Computed values

[DFT-PBEsol] zinc-blende ZnSe [#216], (001)-plane biaxial strain: +2.25%: polycrystalline longitudinal sound velocity = 4.319 km s⁻¹, transverse elastic wave velocity in the polycrystal = 2.318 km s⁻¹, elastic-constant Debye temperature TD = 272.2 K; vs experiment: unstrained ZnSe (F-43m): longitudinal speed of sound = 4.27 km/s (298 K), transverse speed of sound = 2.46 km/s, Debye temperature = 273 K
[DFT-r2SCAN] GeSiO₄ [#63]: computed minimum vertical gap between the valence and conduction bands = 3.37 eV
[DFT-r2SCAN] CsSb₃Te₂ [#8]: net spin moment = 0.0 μ_B/atom
[DFT-PBE] InPt₂Zr₂Sb [#122]: ρ_calc = 10.18 g/cm³, energy relative to the most stable decomposition products = -121 meV/atom, cohesive energy (E_coh) = 5.70 eV per atom
[DFT-PBE] HfNiSi [F-43m], -1.5% biaxial strain in the (001) plane (remark: doubtful): static relative permittivity = 24
[PBE+D3(BJ)] MoReS4 [Pm], sheet, 2 layers: cleavage energy = 0.6 J/m²
[DFT-HSE06] Cs2KZnH5 [I4/mcm]: computed minimum vertical gap between the valence and conduction bands = 3.40 eV
[GW (G₀W₀@PBE)] ScLiS₂ [#166]: computed energy band gap = 2.9 eV